Simulation summary

## α-lead dioxide (PbO2) (#60)
r²SCAN results
heat capacity at 50 K and constant volume: 14.1 J/(mol K)
heat capacity at 100 K and constant volume: 30.0 J/(mol K)
heat capacity at 200 K and constant volume: 50.4 J/(mol K)
heat capacity at 298 K and constant volume: 60.9 J/(mol K)
heat capacity at 600 K and constant volume: 70.8 J/(mol K)
heat capacity at 1000 K and constant volume: 73.2 J/(mol K)
expt.: heat capacity = 14.87 cal/(mol K) (α (columbite))

## Zn<sub>4</sub>NiAu (#123)
PBEsol+DMFT results
electronic specific heat coefficient: 4.140 mJ/(mol K²)

## LaMg<sub>6</sub>Cu<sub>6</sub> (#71)
r²SCAN results
E<sub>hull</sub>: 56 meV atom⁻¹
cohesive energy per atom: 2.97 eV/atom
DOS at the Fermi level: 0.48 per eV per atom
Sommerfeld parameter γ from the bare DOS at E<sub>F</sub>: 14.8 mJ/(mol K²)
density: 4.98 g/cc

## amorphous W<sub>53</sub>Y<sub>47</sub> (at.%)
r²SCAN results
remark: a learned potential made the glass; the alloy has partly unmixed
lattice vibrational entropy at room temperature: 5.02 k_B per atom
zero point energy E<sub>ZP</sub>: 22.4 meV atom⁻¹

## TaAl<sub>5</sub> (#182)
r²SCAN results
E<sub>hull</sub>: 61 meV atom⁻¹
cohesive energy per atom: 4.50 eV/atom
DOS at the Fermi level: 0.54 per eV per atom
Sommerfeld parameter γ from the bare DOS at E<sub>F</sub>: 7.68 mJ/(mol K²)
density: 5.48 g/cc
ΔE<sub>f</sub> with SOC: -0.185 eV/atom

## Ba<sub>2</sub>SrO<sub>3</sub> (#164)
r²SCAN results
lowest zone-center optical phonon frequency (negative if imaginary): 57.27 cm-1
mean coefficient of linear thermal expansion at room temperature: 13.47 ×10⁻⁶ K⁻¹
in-plane (⊥ c) coefficient of linear thermal expansion at room temperature: 13.55 ×10⁻⁶ K⁻¹
linear thermal expansion coefficient parallel to the c axis at room temperature: 13.29 ×10⁻⁶ K⁻¹
mode-averaged Grüneisen parameter at room temperature: 1.689
isobaric heat capacity C<sub>p</sub> at room temperature: 141.78 J/(mol K)

## VFeCoGe (#216)
PBEsol+DMFT results
electronic specific heat coefficient: 47.56 mJ/(mol K²)

## WRu<sub>2</sub>Be (#225), element: Be
r²SCAN, harmonic results
first phonon band gap edge ratio from r2SCAN (upper/lower, 1 when there is no gap): 1.32
vibrational zero-point energy at the r²SCAN level: 43.0 meV atom⁻¹
vib. entropy (298 K, r2SCAN): 103.6 J/(mol K)
average vibrational frequency of Be (r2SCAN): 361 cm-1
beryllium mean force constant ⟨F⟩ calculated with r2SCAN: 70 N/m
square root of the one-axis MSD of beryllium atoms at 0 K calculated with the r²SCAN functional: 0.0729 Å